DFT results

At the DFT-r2SCAN level, ordered Mg$_{0.5}$Hg$_{0.5}$S (Cm, No. 8) (at 300 kelvin) shows a frequency below which heat is carried (50%) of 91 cm-1 and a frequency below which heat is carried (90%) of 148 cm-1.
At the DFT-r2SCAN level, ZnBeS2 (I-42d) (at 300 K) shows a frequency below which heat is carried (50%) of 55 cm-1 and a frequency below which heat is carried (90%) of 99 cm-1.
At the DFT-r2SCAN level, WO$_3$ (P2$_1$/c, No. 14) (at 300 kelvin) shows a frequency below which heat is carried (50%) of 85 cm-1 and a frequency below which heat is carried (90%) of 277 cm-1.
According to r2SCAN+U, CrCaF$_4$ (I4/mcm, No. 140) (at 600 kelvin) has a frequency below which heat is carried (50%) of 69 cm-1 and a frequency below which heat is carried (90%) of 250 cm-1.
At the DFT-r2SCAN level, CdCN$_2$ (R$\bar{3}$m, No. 166) (at 300 kelvin) shows a frequency below which heat is carried (50%) of 55 cm-1 and a frequency below which heat is carried (90%) of 195 cm-1.
At the DFT-r2SCAN level, ZrSi$_2$O$_6$ (C2/c, No. 15) (at 600 kelvin) shows a frequency below which heat is carried (50%) of 77 cm-1 and a frequency below which heat is carried (90%) of 434 cm-1.
At the r2SCAN+rVV10 level, chalcopyrite InLiTe$_2$ (I$\bar{4}$2d, No. 122) (at 300 kelvin) shows a frequency below which heat is carried (50%) of 25 cm-1 and a frequency below which heat is carried (90%) of 55 cm-1.
At the DFT-r2SCAN level, Al$_5$C$_3$N (P6$_3$/mmc, No. 194) (at 300 kelvin) shows a frequency below which heat is carried (50%) of 154 cm-1 and a frequency below which heat is carried (90%) of 392 cm-1.
At the DFT-r2SCAN level, Sr2CuO2Br (R-3m) (at 300 K) shows a frequency below which heat is carried (50%) of 62 cm-1 and a frequency below which heat is carried (90%) of 115 cm-1.
According to DFT-r2SCAN, defect chalcopyrite Ga$_2$CdS$_4$ (I$\bar{4}$, No. 82) (at 600 kelvin) has a frequency below which heat is carried (50%) of 37 cm-1 and a frequency below which heat is carried (90%) of 67 cm-1.
At the r2SCAN+rVV10 level, stannite CdCu$_2$SiTe$_4$ (I$\bar{4}$2m, No. 121) (at 300 kelvin) shows a frequency below which heat is carried (50%) of 28 cm-1 and a frequency below which heat is carried (90%) of 72 cm-1.
At the r2SCAN+U level, SrFe2(SO3)4 (P2/m) (at 300 K) shows a frequency below which heat is carried (50%) of 55 cm-1 and a frequency below which heat is carried (90%) of 181 cm-1.
According to r2SCAN+rVV10, AuBiO$_3$ (Pnma, No. 62) (at 300 kelvin) has a frequency below which heat is carried (50%) of 45 cm-1 and a frequency below which heat is carried (90%) of 130 cm-1.
According to r2SCAN+rVV10, In$_2$Zn$_2$S$_5$ (P6$_3$mc, No. 186) (at 600 kelvin) has a frequency below which heat is carried (50%) of 44 cm-1 and a frequency below which heat is carried (90%) of 105 cm-1.
At the DFT-r2SCAN level, CuMg$_2$As$_2$O$_8$ (P$\bar{1}$, No. 2) (at 600 kelvin) shows a frequency below which heat is carried (50%) of 72 cm-1 and a frequency below which heat is carried (90%) of 211 cm-1.
At the DFT-r2SCAN level, Al$_2$MgTeO$_6$ (C2/c, No. 15) (at 300 kelvin) shows a frequency below which heat is carried (50%) of 67 cm-1 and a frequency below which heat is carried (90%) of 212 cm-1.